compound	space group	method	unit cell volume (Z = 2) [Å³]
PtPd3Ni2Si3	Amm2, No. 38	r2SCAN	236.7